Cs28HgZn7P14 (R3, #146); Boltzmann equation in r2SCAN; average relative linewidth ⟨Γ/ω⟩ at 300 K from the r2SCAN phonon Boltzmann equation: 10.78 %
cubic mercuric telluride, temperature: 300; Boltzmann equation in r2SCAN+rVV10; average relative linewidth ⟨Γ/ω⟩ at 300 K from the r2SCAN phonon Boltzmann equation: 10.52 %